First-principles data

Calculations on a nitrogen-on-oxygen substitution (NO) in Al4B6O15 [R3] (9b (0.15 0.12 0.86), allowed μi giving the lowest defect E_form) with r2SCAN with HSE06 band edges (remark: further charges may be stable) yield a defect formation energy at mid-gap of 2.84 eV.